DFT results

| Formula | Symmetry | Theory | Mean onsite force constant of the strontium atoms [N/m] | Mean onsite force constant of the lanthanum atoms [N/m] | Mean onsite force constant of the tellurium atoms [N/m] |
|---|---|---|---|---|---|
| SrLa2Te4 | I-42d | r²SCAN+rVV10 | 62 | 82 | 76 |